rev-vdW-DF2 predicts that ZrSnTe4 in P2/m has a volume of the conventional unit cell (Z = 1) of 197.5 Å³ and a volume per atom of 32.91 Å³.